Simulation summary

When Sc2TiInO6 (R3) is calculated with MACE-MPA-0 (machine-learned potential), the formation energy is -3.01 eV atom⁻¹.